{"formula": "Cu3 Ir1", "sg": "I4/mmm", "xc": "PBE", "average DOS within approximately ±0.2 eV of the Fermi level [states/eV per atom]": 0.834, "mean magnitude of the group velocity on the Fermi surface [10⁵ m/s]": 2.295}